First-principles data

- BaPbZr2O6 [Imm2]: MS-B86bl volume of the unit cell (Z = 2) 301.1 Å³
- Al3Sn [I4/mmm]: PET-OMat-S (machine-learned potential) volume of the unit cell 157.9 Å³, number of atoms in the cell 8
- HfVO4 [P-4m2]: MACE-MPA-0 (machine-learned potential) volume of the unit cell 62.99 Å³, number of atoms in the cell 6, volume per atom 10.50 Å³
- CuPb2Sn2 [Ccc2]: DFT (PBEsol) volume of the unit cell (20 atoms) 499.7 Å³